Calculated properties

1. Ti3Ru2Au in P4/mmm, no. 123, Ru-99 Mossbauer data: r2SCAN meta-GGA isomer shift against Ru metal (Ru) 0.08 mm/s, quadrupole coupling (Ru) 0.14 mm/s, field gradient Vzz (Ru) 1.83 ×10²¹ V/m², field gradient's asymmetry (Ru) 0.00
2. MgRu2Al3 in P4/mmm, no. 123, Ru-99 Mossbauer data: r2SCAN meta-GGA isomer shift against Ru metal (Ru) -0.43 mm/s, quadrupole coupling (Ru) 0.02 mm/s, field gradient Vzz (Ru) 0.30 ×10²¹ V/m², field gradient's asymmetry (Ru) 0.00
3. Zr3RuIr2Ga3 in P-62m, no. 189, Ru-99 Mossbauer data: r2SCAN meta-GGA isomer shift against Ru metal (Ru) -0.39 mm/s, quadrupole coupling (Ru) 1.24 mm/s, field gradient Vzz (Ru) 16.0 ×10²¹ V/m², field gradient's asymmetry (Ru) 0.00
4. LaNiRuP2 in I-4m2, no. 119, Ru-99 Mossbauer data: r2SCAN meta-GGA isomer shift against Ru metal (Ru) -0.29 mm/s, quadrupole coupling (Ru) -0.08 mm/s, field gradient Vzz (Ru) -1.06 ×10²¹ V/m², field gradient's asymmetry (Ru) 0.00